Computed values

Sc₄ZrAg₅ in P4/mmm, tetragonal was studied in PBEsol, where its volume of the unit cell (10 atoms) equals 193.5 Å³.